- CsAgCdS2 in Cmme: r2SCAN+rVV10 crystal density 5.02 g/cm³, cohesive energy Ec 3.14 eV atom⁻¹
- SmRh2In in Fm-3m: DFT-PBE crystal density 10.29 g/cm³, decomposition energy (negative if stable) -15 meV per atom, DOS at the Fermi level 0.37 per eV per atom
- columbite TiO2: r2SCAN+U crystal density 4.31 g/cm³, decomposition energy (negative if stable) 6 meV per atom; vs measured: density = 4350 kg/m³ (α-PbO2 type, orthorhombic, theoretical (X-ray) density)
- ScPt4AuGe in P4/mmm: DFT-r2SCAN crystal density 15.82 g/cm³, decomposition energy (negative if stable) 14 meV per atom, cohesive energy Ec 5.64 eV atom⁻¹, DOS at the Fermi level 0.22 per eV per atom
- Au3TlPbSb2 in R-3m: DFT-r2SCAN crystal density 11.06 g/cm³, decomposition energy (negative if stable) 62 meV per atom, cohesive energy Ec 2.93 eV atom⁻¹, DOS at the Fermi level 0.37 per eV per atom
- ordered GaP0.5As0.5 in R-3m: DFT-PBEsol crystal density 5.800 g/cm³, mean nearest-neighbour distance 2.568 Å, lattice parameter a 3.637 Å, c lattice constant 18.40 Å, mean Ga-site bond distance (CN = 6) 2.601 Å
- ordered RbLiSe0.5S0.5 in P21/m, superlattice, 4/4 stacking: DFT-r2SCAN crystal density 3.273 g/cm³, mean nearest-neighbour distance 2.822 Å, lattice parameter a 7.398 Å, b lattice parameter 4.503 Å, c lattice constant 18.02 Å, conventional unit-cell parameter β 90.15 °
- U6Be2Al in P6/mmm: DFT-r2SCAN crystal density 16.41 g/cm³, decomposition energy (negative if stable) 42 meV per atom, cohesive energy Ec 4.92 eV atom⁻¹, DOS at the Fermi level 0.91 per eV per atom